[r2SCAN with HSE06 band edges] SrMg₃SiN₄ (space group I4₁/a), lithium-on-magnesium substitution, site 16f at 0.02 0.41 0.56 (remark: further charges may be stable): transition level above valence band (0/-1) = 0.67 eV, transition level below conduction band (0/-1) = 3.09 eV
[r2SCAN+rVV10 with HSE06 band edges] HgCd3Se4 (space group P-43m), In on Cd's site: transition level above valence band (+1/0) = 1.06 eV, transition level below conduction band (+1/0) = 0.01 eV
[HSE06 hybrid DFT] YPSe₃S (space group P1̄), nitrogen-on-selenium substitution, site 2i at 0.12 0.53 0.77 (remark: further charges may be stable): transition level above valence band (+1/-1) = 0.57 eV, transition level below conduction band (+1/-1) = 1.58 eV
[HSE06 hybrid DFT] Bi3B5O12 (space group Pnma), Cl on O's site, site 4c at 0.34 0.25 0.15 (remark: further charges may be stable): transition level above valence band (+1/-1) = 3.85 eV, transition level below conduction band (+1/-1) = 0.84 eV
[HSE06 hybrid DFT] C (space group Fd-3m), Mg on C's site next to interstitial C (remark: Mg_C–C_i(+2) has rearranged away from the named sites; Mg_C–C_i(+1) has rearranged away from the named sites): transition level above valence band (+2/+1) = 2.31 eV, transition level below conduction band (+2/+1) = 3.00 eV
[r2SCAN+rVV10 with HSE06 band edges] Ag2In2Te3S (space group C2), Sn on In's site: transition level above valence band (+1/0) = 0.90 eV, transition level below conduction band (+1/0) = 0.17 eV, transition level above valence band (0/-1) = 1.03 eV, transition level below conduction band (0/-1) = 0.04 eV
[DD-RSH-CAM] CdZn₃Te₄ (space group P4̄3m), missing tellurium atom: transition level above valence band (+2/0) = 0.96 eV, transition level below conduction band (+2/0) = 1.54 eV, transition level above valence band (0/-2) = 1.84 eV, transition level below conduction band (0/-2) = 0.66 eV
[r2SCAN with HSE06 band edges] holmium(III) arsenate (HoAsO₄) (space group I4₁/amd), missing arsenic atom (remark: 4f levels left out): transition level above valence band (+2/+1) = 1.72 eV, transition level below conduction band (+2/+1) = 4.35 eV, transition level above valence band (+1/0) = 3.13 eV, transition level below conduction band (+1/0) = 2.95 eV
[HSE06 hybrid DFT] AgGaTeSe (space group Cc), gallium on the silver site (remark: further charges may be stable): transition level above valence band (+2/0) = 0.80 eV, transition level below conduction band (+2/0) = 0.50 eV
[HSE06 hybrid DFT] Ga2SbSe4 (space group P4/nnc), Br on Se's site: transition level above valence band (+1/-3) = 1.78 eV, transition level below conduction band (+1/-3) = 0.70 eV
[r2SCAN with HSE06 band edges] trisodium arsenide (Na₃As) (space group P6₃/mmc), sulfur-on-arsenic substitution (remark: further charges may be stable): transition level above valence band (+1/0) = 0.73 eV, transition level below conduction band (+1/0) = 0.01 eV
[HSE06 hybrid DFT] amorphous Ge₃₃.₃₃O₆₆.₆₇ (at.%), rhenium-on-germanium substitution, mean over sites (remark: this method failed its lab check; a learned potential made the glass): transition level above valence band (+2/+1) = 2.05 eV, transition level below conduction band (+2/+1) = 3.17 eV, transition level above valence band (+1/0) = 3.61 eV, transition level below conduction band (+1/0) = 1.61 eV, transition level above valence band (0/-1) = 4.40 eV, transition level below conduction band (0/-1) = 0.83 eV
[r2SCAN+rVV10 with HSE06 band edges] CdGaSbS (space group R3m), lithium-on-cadmium substitution: transition level above valence band (0/-1) = 0.03 eV, transition level below conduction band (0/-1) = 0.88 eV
[HSE06 hybrid DFT] Ag2P3 (space group C2/m), S on P's site, site 8j at 0.17 0.38 0.68 (remark: further charges may be stable): transition level above valence band (+1/-1) = 0.92 eV, transition level below conduction band (+1/-1) = 0.10 eV
[r2SCAN+rVV10 with HSE06 band edges] silicon(IV) sulfide (SiS₂) (space group P2₁/c), phosphorus-on-sulfur substitution, site 4e at 0.25 0.14 0.49: transition level above valence band (+1/0) = 1.10 eV, transition level below conduction band (+1/0) = 2.99 eV, transition level above valence band (0/-1) = 2.24 eV, transition level below conduction band (0/-1) = 1.84 eV
[DD-RSH-CAM] C22H34Cu2I2O4S4 (space group C2/m), H vacancy: transition level above valence band (+1/0) = 1.24 eV, transition level below conduction band (+1/0) = 4.22 eV, transition level above valence band (0/-1) = 4.73 eV, transition level below conduction band (0/-1) = 0.72 eV